| Formula | Space group | Functional | Result |
|---|---|---|---|
| Ag2HgSiSeTe3 | P1 | PBEsol | cell volume V 463.6 Å³; number of atoms in the cell 16 |
| YSeO3F | P21/m | r2SCAN | cell volume V (Z = 2) 200.9 Å³ |
| ScLa₂Ge₂ | No. 127 | r2SCAN | cell volume V (Z = 2) 262.5 Å³ |
| VMoCr₂N₄ | No. 187 | r2SCAN | cell volume V 69.48 Å³; number of atoms in the cell 8 |
| La₂Sr₃As₄ | No. 146 | r2SCAN | cell volume V (hexagonal axes, Z = 9) 2455 Å³ |
| Cd₃Pb₃SSe₅ | No. 156 | HSE06 | cell volume V 306.4 Å³; number of atoms in the cell 12 |
| Mg2Cd2STe3 | Pmm2 | PBEsol0+SOC | cell volume V 244.7 Å³; number of formula units Z 1; volume per atom 30.58 Å³ |
| wurtz-stannite MgCu₂SiSe₄ | - | r²SCAN+rVV10 | cell volume V 346.9 Å³; number of atoms in the cell 16 |
| In₂Cd₃MgCa₆ | No. 107 | HSE06 | cell volume V 699.5 Å³; number of atoms in the cell 24 |
| SrLi₄N₂ | No. 141 | MACE-MPA-0 (machine-learned potential) | cell volume V 389.7 Å³; number of atoms in the cell 28; volume per atom 13.92 Å³ |
| Zn₂AuPtGe₂ | No. 166 | SevenNet-l3i5 (machine-learned potential) | cell volume V (hexagonal axes, 18 atoms) 337.8 Å³ |
| AlCu₂Ti | No. 225 | PET-OMAD-S (machine-learned potential) | cell volume V 211.4 Å³; number of formula units Z 4 |